Computed values

r2SCAN with HSE06 band edges gives Fe on Ti's site in Nd2Ti2O5S2 in I4/mmm (in the growth that favours it most) (remark: further charges may be stable) an E_form (E_F at midgap) of 1.19 eV.
r2SCAN with HSE06 band edges predicts that an oxygen-site vacancy (VO) in orthorhombic Dy2OS2 in Pnma (in the growth that favours it most) (remark: further charges may be stable) has an E_form (E_F at midgap) of -0.30 eV.
r2SCAN+rVV10 with HSE06 band edges predicts that a chlorine-site vacancy (VCl) in monoclinic Hg2PBrCl in C2/m (in equilibrium with the phases into which the crystal would decompose) has an E_form (E_F at midgap) of -0.01 eV.
r2SCAN with HSE06 band edges predicts that a promethium-for-magnesium substitution (PmMg) in cubic trimagnesium dinitride (in the growth that favours it most) (remark: further charges may be stable) has an E_form (E_F at midgap) of 0.80 eV.
r2SCAN with HSE06 band edges gives La on Ca's site in Ba3CaSi2 in Ibam (in the growth that favours it most) (remark: further charges may be stable) an E_form (E_F at midgap) of -0.10 eV.
r2SCAN+rVV10 with HSE06 band edges gives a fluorine-for-sulfur substitution (FS) in orthorhombic germanium(IV) sulfide (site 16b at 0.09 0.27 0.41, in the growth that favours it most) an E_form (E_F at midgap) of 1.15 eV.
r2SCAN+rVV10 with HSE06 band edges predicts that Al on Ge's site in Cu2ZnGeTe4 in I-4 (in the growth that favours it most) has an E_form (E_F at midgap) of 0.08 eV.
r2SCAN+rVV10 with HSE06 band edges predicts that an interstitial silicon atom (Si_i) in 2H-molybdenum(IV) sulfide in P6_3/mmc (in the growth that favours it most) has an E_form (E_F at midgap) of 3.43 eV.
r2SCAN with HSE06 band edges gives Pm on Zn's site in ZnBeSi2N4 in I-4 (in the growth that favours it most) (remark: further charges may be stable) an E_form (E_F at midgap) of 3.66 eV.
r2SCAN+rVV10 with HSE06 band edges predicts that W on S's site in 2H-WS2 in P63/mmc (in the growth that favours it most) has an E_form (E_F at midgap) of 5.05 eV.
r2SCAN+rVV10 with HSE06 band edges predicts that a fluorine-for-sulfur substitution (FS) in monoclinic Sr4SeS3 in C2/m (site 4i at 0.25 0 0.75, in the growth that favours it most) has an E_form (E_F at midgap) of -0.33 eV.
r2SCAN with HSE06 band edges gives an antimony-for-zirconium substitution (SbZr) in ferroelectric orthorhombic zirconium oxide (in the growth that favours it most) an E_form (E_F at midgap) of 0.54 eV.
r2SCAN+rVV10 with HSE06 band edges predicts that a cobalt-for-copper substitution (CoCu) in I-copper tungsten sulfide (in the growth that favours it most) (remark: further charges may be stable) has an E_form (E_F at midgap) of 0.81 eV.
r2SCAN with HSE06 band edges predicts that an interstitial lithium atom (Li_i) in kieserite (MgSO4·H2O) (in the growth that favours it most) (remark: further charges may be stable) has an E_form (E_F at midgap) of 1.52 eV.
r2SCAN with HSE06 band edges gives a chlorine-for-oxygen substitution (ClO) in orthorhombic Na2PdO2 in Immm (in the growth that favours it most) (remark: further charges may be stable) an E_form (E_F at midgap) of 3.02 eV.
r2SCAN+rVV10 with HSE06 band edges gives N on Te's site in 3R-MoTe2 in R3m (site 3a at 0 0 0.25, in the growth that favours it most) an E_form (E_F at midgap) of 1.36 eV.
r2SCAN with HSE06 band edges predicts that a phosphorus-for-silicon substitution (PSi) in monoclinic CaAl2SiO6 in Cc (in the growth that favours it most) has an E_form (E_F at midgap) of 0.99 eV.
r2SCAN with HSE06 band edges predicts that a selenium-for-bromine substitution (SeBr) in trigonal Ba2(BO3)Br in P-3m1 (in the growth that favours it most) (remark: further charges may be stable) has an E_form (E_F at midgap) of -0.20 eV.
r2SCAN with HSE06 band edges predicts that a fluorine-for-sulfur substitution (FS) in triclinic AgZn3GaS5 in P1 (site 1a at 0.1 0.13 0.4, in the growth that favours it most) has an E_form (E_F at midgap) of 1.48 eV.
r2SCAN with HSE06 band edges gives S on N's site in Ca3VN3 in Cmcm (site 8g at 0.19 0.62 0.25, in the growth that favours it most) an E_form (E_F at midgap) of 1.88 eV.
r2SCAN+rVV10 with HSE06 band edges predicts that C on As's site in SrCa8As6 in R-3 (in the growth that favours it most) has an E_form (E_F at midgap) of 2.44 eV.
r2SCAN+rVV10 with HSE06 band edges predicts that a sulfur antisite on the molybdenum site (SMo) in orthorhombic WMoS4 in Cmm2 (in the growth that favours it most) has an E_form (E_F at midgap) of 3.09 eV.
r2SCAN with HSE06 band edges gives an erbium-for-strontium substitution (ErSr) in monoclinic strontium selenite in P2_1/m (in the growth that favours it most) an E_form (E_F at midgap) of 1.08 eV.
r2SCAN with HSE06 band edges predicts that a uranium-site vacancy (VU) in tetragonal Li4UO5 in I4/m (in the growth that favours it most) has an E_form (E_F at midgap) of 6.41 eV.
r2SCAN with HSE06 band edges gives an interstitial hydrogen atom (H_i) in monoclinic Ag2Al2Se3S in C2 (in the growth that favours it most) an E_form (E_F at midgap) of 1.67 eV.
r2SCAN with HSE06 band edges predicts that interstitial F in Ag2PO3F in C2/c (in the growth that favours it most) (remark: further charges may be stable) has an E_form (E_F at midgap) of 1.32 eV.
r2SCAN with HSE06 band edges gives a sulfur-site vacancy (VS) in tetragonal Al4C2SeS in I-4 (in the growth that favours it most) (remark: further charges may be stable) an E_form (E_F at midgap) of 1.41 eV.
r2SCAN with HSE06 band edges gives P on C's site in 10H-SiC in P3m1 (site 1a at 0 0 0.68, in the growth that favours it most) an E_form (E_F at midgap) of 1.50 eV.
r2SCAN+rVV10 with HSE06 band edges predicts that a chromium-for-antimony substitution (CrSb) in stibnite antimony(III) sulfide in Pnma (site 4c at 0.35 0.25 0.96, in the growth that favours it most) has an E_form (E_F at midgap) of 0.86 eV.
r2SCAN with HSE06 band edges predicts that a lithium-site vacancy (VLi) in rhombohedral Li4Ta3NbO12 in R3 (site 3a at 0 0 0.5, in the growth that favours it most) has an E_form (E_F at midgap) of 0.55 eV.
r2SCAN with HSE06 band edges gives an oxygen-site vacancy (VO) in rhombohedral Li2TaNbO6 in R3 (site 9b at 0.05 0.34 0.78, in the growth that favours it most) (remark: further charges may be stable) an E_form (E_F at midgap) of -0.38 eV.
r2SCAN with HSE06 band edges gives Si on B's site in Pr2MoB2O9 in P-1 (site 2i at 0.24 0.75 0.84, in the growth that favours it most) an E_form (E_F at midgap) of 0.49 eV.